Calculated properties

BeZn4Se5 [I-4m2] by r2SCAN+D4 (remark: doubtful: it includes the strain energy of another functional's geometry) => enthalpy of formation -0.8 eV atom⁻¹
CsRbH2 [P4/mmm], (110) plane strained biaxially by -1.2% by HSE06@PBE => theoretical energy gap 3.6 eV
BaSr3Zr4O12 [Pm], (010) facet, top layer Sr2O2, then 2 O, from the bulk band edges by DFT-HSE06 => surface ionization potential (IP) 5.1 eV
α-PbO2-type germania [Pbcn], neutral Va_{Ge} center, Ge-rich limit by DFT-r2SCAN => change in total magnetic moment 0.0 μ_B
Ni3Cu4Au2 [C2/m] by DFT-r2SCAN => D(E_F) with spin-orbit interaction 0.55 per eV per atom
CaAl2Te4 [P4/nbm], interstitial Te by r2SCAN+rVV10 with HSE06 band edges => emission linewidth at 300 K for hole capture by the +1 charge state 0.38 eV
LaSn2Se4 [Cmcm] by r2SCAN+rVV10 => occupation n_5d per La atom 1.8, occupation n_4f per La atom 0.2, normalized first moment of the occupied La 4f projected density of states about E_F -1.91 eV, occupation n_5s per Sn atom 1.7, normalized first moment of the occupied Sn 5s projected density of states about E_F -6.06 eV, occupation n_5p per Sn atom 1.8
Nb3Ge2 [P63/mcm], (0001) facet by the study of adsorption in HSE06 (starting from r2SCAN's structures) => energy of hydrogen adsorption with the Heyd–Scuseria–Ernzerhof (HSE06) functional -1.09 eV, energy of nitrogen adsorption with the Heyd–Scuseria–Ernzerhof (HSE06) functional -2.02 eV, HSE06 adsorption energy difference ΔE_H* − ΔE_N* 0.93 eV
MnGa2Se4 [I-4], at 600 K by DFT-r2SCAN => lattice thermal conductivity (κ_l) along [100] 2.7 W m⁻¹ K⁻¹, κ_L along b 2.7 W m⁻¹ K⁻¹, c-axis lattice thermal conductivity 3.7 W m⁻¹ K⁻¹
TaSiAs [P4/nmm] by DFT-r2SCAN => G 109 GPa, Young's modulus of elasticity 269 GPa, Poisson ratio 0.23, ρ 9.77 g/cm^3, bulk modulus B 169 GPa, A^U 0.16
chondrodite (Mg5Si2O8F2), (10-2) facet, top layer F, then Mg, from the bulk band edges by DFT-r2SCAN => CBM depth below vacuum 0.7 eV
Ca2Cu4AsP3 [P-4m2] by DFT-r2SCAN => reflectance at a wavelength of 450 nm 38 %, reflectance at a wavelength of 550 nm 31 %, reflectance at a wavelength of 633 nm 37 %, reflectance at a wavelength of 650 nm 41 %